Calculated properties

| Compound | Space group | Case | Method | Remark | Result |
|---|---|---|---|---|---|
| monoclinic BaAl2As2 | P2_1/c | - | r2SCAN+rVV10 | - | elastic tensor component C44 41.6 GPa; elastic tensor component C55 37.2 GPa; elastic tensor component C66 28.0 GPa; elastic tensor component C15 -18.0 GPa; elastic tensor component C25 9.5 GPa; elastic tensor component C35 -3.0 GPa |
| monoclinic Y3Sc2InN6 | C2/m | - | OFR2 | doubtful: it includes the strain energy of another functional's geometry | formation enthalpy -1.66 eV/atom |
| TlLaBr4 | C2/c | - | r2SCAN+rVV10 | - | energy above the convex hull 123 meV per atom; energy of cohesion 3.83 eV/atom; volumetric mass density 4.59 g/cc; heat of formation with spin-orbit effects included -1.716 eV/atom |
| Li7Zn | Fm-3m | - | PET-OMAD-S (machine-learned potential) | - | formation enthalpy -0.03 eV/atom |
| TaVMo6 | P4/mmm | - | DFT-r2SCAN | - | average interband dielectric loss factor ε″ over the 800–2500 nm band 36 |
| monoclinic La2P4O13 | C2/c | - | DFT-r2SCAN | - | mean atoms-in-molecules (AIM) charge on La 2.34 e; mean atoms-in-molecules (AIM) charge on P 3.89 e; mean atoms-in-molecules (AIM) charge on O -1.56 e |
| rhombohedral Sr3TbRhO6 | R-3c | - | DFT-r2SCAN | - | energy separation between the two highest valence bands 0.00 eV |
| ZrIr3 | P63/mmc | - | DFT-r2SCAN | - | DOS at the Fermi level (SOC included) 0.69 per eV per atom; cohesive energy including spin-orbit coupling 6.92 eV/atom |
| Nb3VO10 | C2/c | - | DFT-HSE06 | - | computed bandgap energy 3.59 eV |
| hexagonal Sc3AuAl3Sn2 | P-62m | - | DFT-r2SCAN | - | number of 3d electrons per scandium atom in filled states 1.9; occupied Sc 3d band center relative to the Fermi level -2.03 eV; number of 5d electrons per gold atom in filled states 9.5; occupied Au 5d band center relative to the Fermi level -6.38 eV; number of 3p electrons per aluminum atom in filled states 2.4; occupied Al 3p band center relative to the Fermi level -4.01 eV |
| Ta5Si3 on top of AlSb(001) | - | - | r2SCAN with HSE06 band edges | this method failed its lab check | n-SBH 0.92 eV; p-SBH 0.65 eV |
| trigonal ZrV2SnSe8 | P-3m1 | ferromagnetic | rev-vdW-DF2 | - | formation enthalpy -0.71 eV/atom |
| hexagonal TaVGaC | P6_3mc | - | DFT-r2SCAN | - | interband imaginary permittivity ε″ at 0.5 eV 32; interband imaginary permittivity ε″ at 0.75 eV 32; interband imaginary permittivity ε″ at 1 eV 34; interband imaginary permittivity ε″ at 1.25 eV 24; interband imaginary permittivity ε″ at 1.5 eV 17; interband imaginary permittivity ε″ at 2 eV 16 |
| SrNbO2N | Ima2 | - | DFT-r2SCAN | has imaginary modes | electronic part of the relative permittivity (ε_el) 5.91; refr. index 2.43; birefringence Δn 0.163; sub-gap reflectivity R 0.174; α_e 9.96 Å³ per formula unit; highest infrared-active longitudinal optical mode frequency 991 cm^-1 |
| CrReO4 | C2/m | - | r2SCAN+rVV10 | - | computed bandgap energy 0.00 eV |
| tetragonal Ag6CdGe | P4/mmm | - | DFT-HSE06 | doubtful: the cells may differ in a second way, such as a distortion that only some of them made, so their differences needn't come from the stated change | bulk modulus 84 GPa |
| Sr2ZnBi2 | Cmc21 | - | DFT-HSE06 | - | computed min. direct gap 0.44 eV; computed E_g^SOC 0.00 eV |
| trigonal NaPuVCl6 | P-31c | - | r2SCAN+U+rVV10 | - | splitting between the top valence band and the next same-spin band 0.09 eV; energy offset to the valence-band maximum of the other spin channel 0.08 eV |
| RbFe2F6 | Pnma | - | r2SCAN+U | - | single-axis rms displacement u_rms (Rb, 298 K) 0.164 Å; single-axis rms displacement u_rms (Fe, 298 K) 0.093 Å; single-axis rms displacement u_rms (F, 298 K) 0.130 Å |
| orthorhombic Cs2HgSnTe4 | Fddd | - | DFT-r2SCAN | - | ion-clamped dielectric constant (r²SCAN) 6.50 |
| monoclinic V5ReN3 | Cm | - | DFT-r2SCAN | - | computed bandgap energy 0.00 eV |
| tetragonal Cs4SnS4 | P4_2/nmc | - | r2SCAN+rVV10 shifted to the HSE06 gap | - | static refractive index n(0) 1.92; electronic part of the relative permittivity (ε_el) 3.68; refractive index at 589 nm 1.98; optical birefringence (λ → ∞) 0.005; birefringence Δn at 589 nm 0.004; Abbe no. 18 |
| cubic Ca3AsCl3 | Pm-3m | C_As, in the growth regime where the defect forms most readily | r2SCAN+rVV10 with HSE06 band edges | - | midgap formation energy 1.36 eV |
| monoclinic Tl3LaY2Se6 | C2/m | - | r2SCAN + SOC | - | valence-band spin splitting 0.00 meV; VB spin-splitting coefficient α 0.00 eV Å; spin splitting of the conduction band 0.00 meV; conduction band spin splitting parameter α_c 0.00 eV Å |